First-principles data

| Formula | Symmetry | Method | Result |
|---|---|---|---|
| NaSbTe2 | R-3m | r2SCAN+rVV10 | frequency of the lowest-lying optical mode 65 cm^-1; highest phonon frequency at Γ with the non-analytical term correction 183 cm^-1 |
| actinium oxybromide | P4/nmm | r2SCAN+rVV10 | frequency of the lowest-lying optical mode 91 cm^-1; highest phonon frequency at Γ with the non-analytical term correction 505 cm^-1; summed width of the hyperbolic frequency windows 244 cm^-1; lowest polar phonon frequency 91 cm^-1 |
| hexagonal boron nitride | - | r2SCAN+rVV10 | frequency of the lowest-lying optical mode 53 cm^-1; highest phonon frequency at Γ with the non-analytical term correction 1623 cm^-1; summed width of the hyperbolic frequency windows 323 cm^-1 |